Computed values

EuRuB4(120) (space group Pbam) | r²SCAN | work function 3.31 eV
L12 MnNi3(110) (space group Pm-3m), outermost layer MnNi, subsurface 2 Ni | r²SCAN | work function 4.06 eV
Heusler Rh2MnGe(111), outermost layer a half-occupied layer of Mn, subsurface Rh | r²SCAN | work function 3.91 eV
Ti3Nb2C4(001) (space group C2/m), 6.5 Å thick | N12 | work function 3.08 eV
Hf3ZrBN3(210) (space group Pm-3m), outermost layer HfZrN2, subsurface Hf2BN | r²SCAN | work function 2.48 eV
Ga2Ge2Te(215) (space group I41/amd) | r²SCAN | work function 4.71 eV
Ni3AuSi6(10-11) (space group R-3m), outermost layer Ni, subsurface Si, Si, Ni and Si | r²SCAN | work function 4.53 eV
Sc6Sn2N(111) (space group Fm-3m), 10.3 Å thick | LDA | work function 4.02 eV
Ba2AgAu4Sb3(100) (space group P-4m2), outermost layer BaAgAu2Sb, subsurface BaAu2Sb2 | r²SCAN+rVV10 | work function 3.69 eV
MgNbRu2(001) (space group P4/mmm), outermost layer Mg, subsurface Ru | r²SCAN | work function 3.19 eV
NbS2 (space group R-3m), ultrathin sheet, number of layers: 2 | r²SCAN+rVV10 | work function 5.44 eV
Sc3Ru2Ir, (10-10)-oriented film, ~8 Å thick ({211} of the parent cubic lattice), outermost Ir replaced by Pt | MS-PBEl | work function 3.53 eV
TaNbMoMn (space group F-43m), (110) surface, 11.0 Å film | HSE06 | work function 4.63 eV
SrPt2Al2(105) (space group I4/mmm) | r²SCAN | work function 3.22 eV
NbMoPd4(110) (space group Pmmm), 4.5 Å thick | r²SCAN | work function 4.70 eV
Sc3MgIn4 (space group I4/mmm), (101) surface, ending in half a plane of Mg over In | r²SCAN | work function 3.84 eV
Mn4As3(001) (space group C2/m), outermost layer Mn, subsurface As and As | r²SCAN | work function 4.45 eV
Sc4TiN4(101) (space group I4/m), outermost layer Sc, subsurface N, Sc and N | r²SCAN | work function 2.84 eV
Os2Al3 (space group I4/mmm), (101) surface, ending in Al over Os | r²SCAN | work function 4.43 eV
Pt8In2As(101) (space group P4/mmm), outermost layer Pt, subsurface Pt | r²SCAN | work function 5.06 eV
Ru2CoCu(11-20) (space group P-6m2), 5.2 Å thick | LDA | work function 4.39 eV
Gd2HfN3(10-12) (space group P-3m1) | r²SCAN | work function 1.70 eV
La5Au(110) (space group P4/mmm), 5.3 Å thick | GGA-PBEsol | work function 2.97 eV
WFe2 (space group P63/mmc), (0001) surface, ending in W over Fe | r²SCAN | work function 4.55 eV